## NaCeMgCl6 [P-31c]
r²SCAN+U results
cell volume V (Z = 2): 485.6 Å³

## Zn26GaS27 [F-43m]
DFT-PBEsol results
cell volume V: 4188 Å³
number of atoms in the cell: 216

## YTi3N5 [Cmcm]
DFT (r2SCAN) results
cell volume V: 384.5 Å³
number of atoms in the cell: 36

## MoGa2As4 [P-6m2]
DFT (r2SCAN) results
cell volume V: 150.7 Å³
number of formula units Z: 1

## Mg3ZnO4 [I-42m]
SOGGA results
cell volume V: 189.6 Å³
number of atoms in the cell: 16

## ScYN2 [P4/mmm]
DFT-PBEsol results
cell volume V: 51.38 Å³
number of atoms in the cell: 4

## CuZnTe2 [P3m1]
DFT-PBEsol results
cell volume V (4 atoms): 103.4 Å³
volume per atom: 25.85 Å³

## BaPbMo2O6 [Fm-3m]
DFT (r2SCAN) results
cell volume V (Z = 4): 518.4 Å³

## CsInPb2F6 [R3]
DFT-PBE results
cell volume V (hexagonal axes, Z = 3): 677.3 Å³
volume per atom: 22.58 Å³

## CaBe2As2 [P-3m1]
CHGNet 0.3.0 (machine-learned potential) results
cell volume V: 88.75 Å³
number of atoms in the cell: 5
volume per atom: 17.75 Å³

## Zn2Sn2Bi3As [C2]
DFT-PBEsol results
cell volume V (16 atoms): 504.8 Å³

## TlIn2O3(OH)3 [Pmn21]
HSE06+D3 results
cell volume V: 243.6 Å³
number of formula units Z: 2

## AuSe2 [Pma2]
DFT (r2SCAN) results
cell volume V (Z = 8): 570.0 Å³

## W2MoGeSi5 [Cm]
MACE-MPA-0 (machine-learned potential) results
cell volume V (18 atoms): 248.5 Å³

## CsLiTeO4 [I-4]
hybrid DFT (HSE06) results
cell volume V: 290.5 Å³
number of formula units Z: 2
volume per atom: 20.75 Å³

## Al [P6/mmm]
DFT-PBEsol results
cell volume V: 50.47 Å³
number of atoms in the cell: 3
volume per atom: 16.82 Å³

## Rb2Li2Zn2TeS3 [C2]
MACE-MPA-0 (machine-learned potential) results
cell volume V: 502.9 Å³
number of formula units Z: 2
volume per atom: 25.15 Å³

## ZrNb2W3 [P4/mmm]
TPSS results
cell volume V (Z = 1): 104.1 Å³

## InSn [P4/mmm]
DFT-PBE results
cell volume V: 55.55 Å³
number of atoms in the cell: 2

## NiRhIrO6 [P-31c]
r²SCAN+U results
cell volume V: 189.5 Å³
number of atoms in the cell: 18
volume per atom: 10.53 Å³

## TiCu2Al [P4/mmm]
DFT (r2SCAN) results
cell volume V (Z = 1): 54.16 Å³
volume per atom: 13.54 Å³

## MgCdZn4Te6 [P3m1]
DFT-PBEsol results
cell volume V (Z = 1): 357.3 Å³

## Sc2BiAlO6 [R3]
DFT-PBE results
cell volume V (hexagonal axes): 366.0 Å³
number of atoms in the cell: 30
volume per atom: 12.20 Å³

## UTaN3 [Pnma]
DFT (r2SCAN) results
cell volume V: 249.8 Å³
number of formula units Z: 4
volume per atom: 12.49 Å³

## Pd2Ni3 [R-3m]
EAM (force field) results
cell volume V (hexagonal axes): 191.4 Å³
number of atoms in the cell: 15

## TeAsCl [Cmc21]
HSE06+D3 results
cell volume V (12 atoms): 322.7 Å³

## Ag15MgSiP15N32 [P1]
r²SCANh results
cell volume V: 700.8 Å³
number of atoms in the cell: 64
volume per atom: 10.95 Å³

## MnFe2Co4Ni2 [P3m1]
DFT-PBEsol results
remark: doubtful
cell volume V (Z = 1): 93.77 Å³

## CuScSnTe2Se [Cmcm]
DFT (r2SCAN) results
cell volume V (24 atoms): 596.2 Å³

## Ga4TeSe2S [P3m1]
PBEsol+D3(BJ) results
cell volume V (8 atoms): 190.2 Å³

## CsC2O2 [C2/m]
DFT (r2SCAN) results
cell volume V: 377.0 Å³
number of formula units Z: 4

## MnCo [R-3m]
MEAM (force field) results
cell volume V (hexagonal axes, Z = 3): 69.07 Å³